First-principles data

Q: What does r2SCAN+rVV10 and r2SCAN give for SiSeS (space group #46)?
A: The elastic constant (C44) is 10.3 GPa, the elastic constant (C55) is 5.5 GPa and the elastic constant (C66) is 1.3 GPa.

Q: What does r2SCAN give for IrPt2Al3 (space group #123)?
A: The unscreened plasma energy of free electrons is 6.07 eV, the least unscreened plasma energy over polarisations is 5.07 eV, the lowest plasmon is 20.57 eV, the plasmonic quality −ε1/ε2 at 633 nm is 0.42, the sunlight absorbed by an opaque piece is 38 % and the daylight through a 10 nm film is 40 %.

As measured, Bi2NiMnO6 (C2) has a saturation moment per atom of 0.4 μB (bulk).
Task: estimate the r2SCAN result for bismuth nickel manganese oxide (Bi2NiMnO6) (space group #14).
Answer: largest atomic moment 2.61 μB, magnetisation 0.51 T and lead of parallel spins over the best other order 4 meV per magnetic atom

Task: estimate the r2SCAN+rVV10 result for ordered ZrTe0.5S1.5 (space group #12).
Answer: rms displacement at 298 K (S, a) 0.104 Å, rms displacement at 298 K (S, b) 0.087 Å and rms displacement at 298 K (S, c) 0.092 Å

Task: estimate the PBEsol result for ordered GaAs0.8P0.2 (space group #44).
Answer: lowest optical phonon at the zone centre (negative if imaginary) 63.82 cm⁻¹

Experimentally, Ga2O3 (C2/m) has a surface electron affinity of 4 eV (approximate).
Task: estimate the band alignment in G0W0 (on r2SCAN's bands) result for a (010) slab of gallium sesquioxide (Ga2O3) (space group #9).
Answer: surface ionisation energy by G0W0 at the most stable face 10.26 eV and surface electron affinity by G0W0 at the most stable face 5.44 eV

Task: estimate the r2SCAN result for SrLaIn (space group #156).
Answer: reflectance (450 nm) 47 %, reflectance (550 nm) 52 %, reflectance (633 nm) 54 % and reflectance (650 nm) 54 %

Task: estimate the SevenNet-0 (machine-learned potential) result for Sr3Zn4Si2 (space group #12).
Answer: lowest optical phonon at the zone centre (negative if imaginary) 46.25 cm⁻¹

Task: estimate the r2SCAN with HSE06 band edges result for Va(O) in monocalcium gallate (CaGa2O4) (space group #14) (site 4e at 0.03 0.53 0.82) (remark: further charges may be stable).
Answer: transition level above valence band (+2/0) 2.71 eV and transition level below conduction band (+2/0) 2.17 eV

Task: estimate the r2SCAN result for AgCuF6 (space group R-3).
Answer: elastic constant (C15) -9.4 GPa

Q: What does r2SCAN give for tristrontium uranate (Sr3UO6) (space group #14)?
A: The highest polar longitudinal frequency is 660 cm-1.

Task: estimate the HSE06+SOC result for electrons in KY2CuS4 (space group Cmcm).
Answer: Seebeck coefficient at 300 K (doping 1e+18 per cm³) -472 μV/K, Seebeck coefficient at 300 K (doping 1e+19 per cm³) -277 μV/K, Seebeck coefficient at 300 K (doping 1e+20 per cm³) -110 μV/K and Seebeck coefficient at 300 K (doping 1e+21 per cm³) -23 μV/K

Q: What does r2SCAN+rVV10 give for TlZnSnCl5 (space group #15)?
A: The band centre from the valence band top (filled shells, Sn 5s) is -4.61 eV, the electrons per atom (filled shells, Sn 5p) is 1.3, the electrons per atom (filled shells, Cl 3p) is 5.5 and the band centre from the valence band top (filled shells, Cl 3p) is -2.81 eV.

Q: What does HISS give for NbNiCu2 (space group #99)?
A: The lowest optical phonon at the zone centre (negative if imaginary) is 141.3 cm⁻¹.

Q: What does r2SCAN+SOC give for beta-divanadium pentoxide?
A: The undoped Seebeck coefficient with scattering by density of states (900 K) is -972 μV/K.

Task: estimate the r2SCAN result for the (101) surface of Mg3Pd4Ga (space group I4/mmm) (ending in Pd over Ga).
Answer: work function 4.57 eV

Task: estimate the LDA result for InAl4SbAs4 (space group #160) (+1% biaxial strain in the (11-20) plane).
Answer: lowest optical phonon at the zone centre (negative if imaginary) 38.22 cm⁻¹

Q: What does r2SCAN give for Fe3Ir (space group P2/m)?
A: The resistivity times mean free path along worst axis is 13.9 ×10⁻¹⁶ Ω m² and the spin polarisation of current is 48 %.

Q: What does PBEsol give for Cs2AlF5 (space group P4/mmm)?
A: The lowest optical phonon at the zone centre (negative if imaginary) is 53.21 cm⁻¹, the mean electronic relative permittivity is 2.094, the long-wavelength refractive index (mean over directions) is 1.447 and the birefringence (extraordinary less ordinary index) is 0.039.

Task: estimate the r2SCAN+SOC result for negative charge carriers (e⁻) in Fe3Al2Si4 (space group #63) (remark: The undoped crystal's own electrons and holes change the coefficient by 10 μV/K or more up to 10²¹ per cm³ at 300 K, up to 10²¹ at 600 K and up to 10²¹ at 900 K, and the second set's often at heavier doping and lower temperature too. Those values, of which some even have their sign reversed, hang on the overlap, and on giving electrons and holes the same relaxation time).
Answer: highest power factor over relaxation time (300 K) 0.0029 ×10¹⁰ W/(m K² s)

Task: estimate the r2SCAN result for Ti3TaFe (space group #12).
Answer: mean Bader basin volume (Ti) 12.0 Å³, mean Bader basin volume (Ta) 24.2 Å³ and mean Bader basin volume (Fe) 18.3 Å³

Q: What does r2SCAN give for a (010) slab of Sr2ZnAl3 (space group #8) (Sr2ZnAl3-terminated, with Sr2ZnAl3 beneath)?
A: The tensile surface stress averaged over directions is 1.0 N/m.

Task: estimate the HSE06 result for neutral Va(Ga) (site 3 of 6) in InGa6P3As4 (space group #160) (42-atom cell).
Answer: theoretical widest gap near the Fermi level 0.667 eV and theoretical gap between filled and empty levels 0.000 eV

Task: estimate the N12 result for SrAg2Zn (space group R-3m).
Answer: energy of formation -0.11 eV per atom

Task: estimate the r2SCAN result for La3WC3 (space group #63).
Answer: shear modulus 44.0 GPa, Young's modulus 114 GPa, Poisson ratio 0.30, density 7.48 g/cm³, hydrostatic bulk modulus 93.8 GPa and universal anisotropy index 0.25

Q: What does r2SCAN give for ZnScInS4 (space group #74) (at 600 K)?
A: The frequency below which heat is carried in 100 nm grains (50%) is 50 cm-1 and the frequency below which heat is carried in 100 nm grains (90%) is 172 cm-1.

Task: estimate the r2SCAN+SOC result for CrPdAu6 (space group #123).
Answer: magnetic anisotropy constant 0.61 MJ/m³ and magnetic anisotropy energy 0.52 meV per magnetic atom

Q: What does r2SCAN+U give for RbIn2MoF8 (space group #12)?
A: The mean electron mass is 0.97 electron masses.

Task: estimate the r2SCAN result for Ru2NbGa (space group #123).
Answer: plasma frequency 3.90 eV, rms Fermi velocity 4.74 ×10⁵ m/s, resistivity times mean free path 17.7 ×10⁻¹⁶ Ω m², lowest plasma frequency 2.23 eV, highest plasma frequency 4.51 eV and resistivity times mean free path along best axis 13.7 ×10⁻¹⁶ Ω m²

Q: What does HSE06 give for S(O)-Va(O) in m-hafnium(IV) oxide (remark: S_O–v_O(+8) is lower with its parts further apart; S_O–v_O(+8) has rearranged away from the named sites; S_O–v_O(+8) may not be converged; the host may rearrange around S_O–v_O(+8); a level of S_O–v_O may be missing)?
A: The net spin moment (charge +8) is 0 μB.

Task: estimate the r2SCAN result for Os3Mo on a-HfO2 (remark: a learned potential made the glass; this method failed a lab check: effective work function on HfO₂).
Answer: effective work function 4.21 eV

Q: What does r2SCAN give for Am2O2(CO3) (space group Cmcm)?
A: The volume is 13.4 Å³ per atom.